When the (112) surface of SmWN3 (space group Pna21) is calculated with r2SCAN meta-GGA (remark: may be polar), the surface formation energy is 1.66 J/m^2.
We ran GGA-PBEsol on Sc2HfN3 (space group P-3m1) and found that its bulk modulus B is 233 GPa.
When Ba2Sr2CaTi5O15 (space group Pm, No. 6) is calculated with r2SCAN meta-GGA, the E_f is -3.42 eV/atom.
When CsMgCl3 (cesium magnesium chloride) (space group P63/mmc, No. 194) is calculated with r²SCAN and r²SCAN+rVV10, the low-frequency dielectric constant is 6.3.
When Ag2Bi2S3Se (space group C2, No. 5) is calculated with PET-MAD-S 1.6 (machine-learned potential), the E_f is -0.31 eV/atom.
We ran r2SCAN meta-GGA on intermetallic Ba4Pt2Zn (space group Cm, No. 8) and found that its volume per atom is 36.7 A^3/atom.
When holes in BaAg2SnTeS3 (space group P1, No. 1) is calculated with HSE06 + SOC, the maximum S²σ/τ at 300 K is 3.1 ×10¹⁰ W/(m K² s), the maximum S²σ/τ at 600 K is 8.6 ×10¹⁰ W/(m K² s) and the maximum S²σ/τ at 900 K is 15 ×10¹⁰ W/(m K² s).
We ran HSE06 hybrid DFT on Ag2MgO4 (silver magnesium oxide) (space group I41/a, No. 88) and found that its computed band gap E_g is 2.38 eV.
We ran r2SCAN meta-GGA on intermetallic Zr2Au3Al2 (space group C2/m, No. 12) and found that its partial DOS of Zr 4d states at E_F per eV and Zr atom is 0.82, its partial DOS of Au 5d states at E_F per eV and Au atom is 0.074 and its partial DOS of Al 3p states at E_F per eV and Al atom is 0.20.
When N vacancy in La5O2NS4 (space group C2/m) is calculated with HSE06 hybrid DFT (remark: further charges may be stable), the (2+/3+) level relative to the valence band maximum is 1.09 eV, the (2+/3+) level's depth below the conduction band minimum is 1.18 eV, the (+/2+) level relative to the valence band maximum is 1.98 eV and the (+/2+) level's depth below the conduction band minimum is 0.30 eV.
When In2GaAs2Sb (space group Cm, No. 8) is calculated with PET-OMAD-S (machine-learned potential), the lowest q = 0 optical phonon frequency ν_opt (minus sign if imaginary) is 46.16 cm^-1, the Tr(κ_L)/3 at 300 K is 8.850 W/(m K) and the average lattice thermal conductivity of the isotopically pure crystal at 300 K is 8.884 W/(m K).
When intermetallic ZrNbMn2 (space group P4/mmm, No. 123) is calculated with r2SCAN meta-GGA, the mass per unit volume is 7.01 g/cm3.
When NiPtF6 (nickel platinum fluoride) (space group P-31c, No. 163) (temperature: 600 K) is calculated with r²SCAN+U, the 100 × F_cubic/F_harmonic at classical thermal displacements is 23, the percentage contribution of four-phonon processes to the scattering of heat-carrying phonons is 14 and the percentage contribution of tunneling to thermal conductivity is 13.
When AgBSe2 (space group C2/c, No. 15) is calculated with HSE06 hybrid DFT, the computed direct band gap is 2.30 eV and the computed band gap including spin-orbit coupling is 1.92 eV.
We ran HSE06 hybrid DFT on K2CePaSe4 (potassium cerium protactinium selenide) (space group P2/m, No. 10) and found that its computed band gap E_g is 0.00 eV.
We ran MN15-L on SrMg2As2 (strontium magnesium arsenide) (space group I4/mmm, No. 139) and found that its E_onset (α = 10 μm⁻¹) is 2.110 eV, its reflectance at 589 nm is 38.03 %, its optical constant n at 589 nm is 4.166, its k at 589 nm is 0.449, its optical constant n at 193 nm is 1.145 and its k at 193 nm is 2.084.